Q: What does HSE06 give for orthorhombic Al3CaO7Y [Cmm2]?
A: The ε_inf is 2.97, the optical refractive index is 1.72, the birefringence is 0.027, the sub-bandgap reflectance is 0.070 and the electronic dipole polarizability is 14.1 Å³ per formula unit.

Task: estimate the r2SCAN+rVV10 result for monoclinic (C3H6O)(Br2) [C2/c].
Answer: 4p orbital population per Br atom (occupied states) 5.0 and bromine 4p band centre (filled states only, valence band top at zero) -1.71 eV